DFT-r2SCAN gives Sc5Rh2Al4 (Pbam) a total spin moment of 0.00 μB per formula unit.
r2SCAN+rVV10 predicts that WONH (P3m1) has a total spin moment of 0.00 μB per formula unit.
DFT-HSE06 gives Mn3FeHg2Al2 intermetallic (Fmmm) (remark: another spin order may be lower) a total spin moment of 14.70 μB per formula unit.
revTPSS gives Sc4CN (C2/m) a total spin moment of 0.00 μB per formula unit.